Q: What does DFT-PBEsol give for Sn4Se3Te in Cmmm, #65 (biaxial ε∥ = -2.4%, (010) plane)?
A: The ΔE vs. the undeformed cell is 16.42 meV per atom and the average in-plane normal stress (+ tensile, − compressive) is -4.231 GPa.

Q: What does N12 give for the Fe-Co-Pd-Ni compound Fe4CoPd2Ni in P4/mmm, #123?
A: The average DOS within approximately ±0.4 eV of the Fermi level is 0.998 states/eV per atom, the spin polarisation near the Fermi level is -44.21 % and the highest spin magnetic moment among all atomic sites is 2.615 Bohr magnetons.